With r²SCAN+rVV10 shifted to the HSE06 gap, we obtain for C13H9NO2 [P21] a direct absorption edge (α = 1 μm⁻¹) of 3.60 eV, a theoretical blueshift of the absorption onset from the bandgap of 0.00 eV, a direct absorption edge (α = 10 μm⁻¹) of 3.60 eV, a direct optical absorption coefficient α at λ = 589 nm of 0.00 per μm and a photovoltaic efficiency limit of a 0.5 μm film from direct optical transitions of 0.9 %.
Calculations on Ag2Al2Te3S [C2] with r²SCAN+rVV10 yield a r2SCAN phonon thermal conductivity in the a direction at room temperature from Boltzmann transport theory of 0.98 W/(m·K), a component of the lattice thermal conductivity tensor along b at room temperature (DFT-r2SCAN, BTE) of 1.01 W/(m·K), a phonon thermal conductivity along the c axis at room temperature from r2SCAN Boltzmann transport calculations of 0.98 W/(m·K), a phonon mean-free-path at a normalised accumulated thermal conductivity of 0.5 at room temperature (Peierls–Boltzmann equation, r²SCAN) of 20.9 nm, an average lattice thermal conductivity κL at room temperature without isotope scattering (Boltzmann transport equation, r2SCAN) of 0.95 W/(m·K) and a relative weight of four-phonon processes in the scattering of heat-conducting phonons at room temperature (r2SCAN Boltzmann transport) of 25.2 %.
Calculations on GaN4 [C2/m] with LDA yield a near-Fermi-level density of states (DOS, window half-width ≈ 0.2 eV) of 0.307 states/eV per atom.
With r²SCAN, we obtain for Al8ScCa3 [R3m] an orbital-resolved DOS at EF for Ca 3d (eV⁻¹ per Ca atom) of 0.38, an orbital-resolved DOS at EF for Sc 3d (eV⁻¹ per Sc atom) of 0.98 and an orbital-resolved DOS at EF for Al 3p (eV⁻¹ per Al atom) of 0.28.